First-principles data

1. γ′-gallium monoselenide in R-3m, rhombohedral: HSE06 + spin-orbit coupling intrinsic thermopower at 900 K -325 uV/K
2. beta-tungsten monoboride(1 3 0) slab in Cmcm, orthorhombic: r²SCAN workfunction 4.81 eV
3. Sn(100) on WTe2(001), fit 2: r2SCAN+rVV10 W_sep 0.436 J/m^2, minimum distance across the interface d_min 3.21 angstrom, contact potential difference V_CPD -0.611 eV
4. YInTe2 in P2/m, monoclinic: r2SCAN+rVV10 elastic stiffness C44 5.7 GPa, elastic stiffness C55 22.6 GPa, elastic stiffness C66 15.2 GPa, elastic stiffness C15 6.3 GPa, elastic stiffness C25 -7.3 GPa, elastic stiffness C35 -7.0 GPa